1. Fr2ZnS2 in Ibam: r²SCAN+rVV10 E_above_hull 0.0 meV per atom, volumetric mass density 5.82 g cm⁻³, formation enthalpy with spin-orbit coupling -1.232 eV per atom
2. C₅H₆N₄O in P2₁/c, no. 14: r²SCAN+rVV10 E_above_hull 282 meV per atom, atomisation energy per atom 4.74 eV per atom, volumetric mass density 1.63 g cm⁻³
3. Bi₅Ba₅O₁₃ in C2, no. 5: r2SCAN E_above_hull 57 meV per atom, atomisation energy per atom 4.56 eV per atom, volumetric mass density 7.65 g cm⁻³, formation enthalpy with spin-orbit coupling -1.925 eV per atom
4. C20H24Cl6Sn2 in P-1: r²SCAN+rVV10 E_above_hull 88 meV per atom, atomisation energy per atom 4.57 eV per atom, volumetric mass density 1.99 g cm⁻³, formation enthalpy with spin-orbit coupling -0.244 eV per atom
5. Tl2CaUTe4 in P2/m: r²SCAN+rVV10 E_above_hull 15 meV per atom, atomisation energy per atom 3.86 eV per atom, volumetric mass density 7.12 g cm⁻³, formation enthalpy with spin-orbit coupling -0.956 eV per atom
6. PaIn₂NaBr₈ in P2/m, no. 10: r²SCAN+rVV10 E_above_hull 83 meV per atom, atomisation energy per atom 3.38 eV per atom, volumetric mass density 4.31 g cm⁻³, formation enthalpy with spin-orbit coupling -1.287 eV per atom
7. Rb2PmPuTe4 in P2/m: r²SCAN+rVV10 (remark: 4f levels left out) E_above_hull 0.0 meV per atom, volumetric mass density 5.77 g cm⁻³, net magnetic moment excluding 4f moments 0.00 μB per formula unit
8. ScAsTe in Pnma: r2SCAN E_above_hull 53 meV per atom, atomisation energy per atom 4.16 eV per atom, volumetric mass density 6.09 g cm⁻³, formation enthalpy with spin-orbit coupling -1.098 eV per atom
9. AgPdC₂O₆ in P1̄, no. 2: r2SCAN E_above_hull 34 meV per atom, atomisation energy per atom 4.89 eV per atom, volumetric mass density 4.93 g cm⁻³
10. BeKRbH₄ in Cmcm, no. 63: r2SCAN E_above_hull 40 meV per atom, atomisation energy per atom 2.44 eV per atom, volumetric mass density 1.96 g cm⁻³
11. PtYLiGe in F4̄3m, no. 216: r2SCAN E_above_hull 80 meV per atom, atomisation energy per atom 4.71 eV per atom, volumetric mass density 8.78 g cm⁻³, formation enthalpy with spin-orbit coupling -0.882 eV per atom
12. CuLiSe in Pnma, no. 62: r2SCAN E_above_hull 29 meV per atom, atomisation energy per atom 3.43 eV per atom, volumetric mass density 5.30 g cm⁻³
13. Bi₂MgCaK₂ in P4̄m2, no. 115: r²SCAN+rVV10 E_above_hull 4 meV per atom, atomisation energy per atom 2.57 eV per atom, volumetric mass density 4.28 g cm⁻³, formation enthalpy with spin-orbit coupling -0.727 eV per atom
14. AgLi₅Cl₆ in C2/m, no. 12: r2SCAN E_above_hull 15 meV per atom, atomisation energy per atom 3.36 eV per atom, volumetric mass density 2.77 g cm⁻³
15. CaS₃O₁₀ in P2₁/c, no. 14: r2SCAN E_above_hull 0.0 meV per atom, atomisation energy per atom 4.52 eV per atom, volumetric mass density 2.55 g cm⁻³
16. ZrTlRb₂OF₅ in I4mm, no. 107: r2SCAN E_above_hull 74 meV per atom, atomisation energy per atom 4.75 eV per atom, volumetric mass density 4.67 g cm⁻³, formation enthalpy with spin-orbit coupling -3.079 eV per atom